Computed values

Formula	Symmetry	Method	Magnetic moment per formula unit [μB]
SbSeCl	R-3m, #166	optB86b-vdW	0.00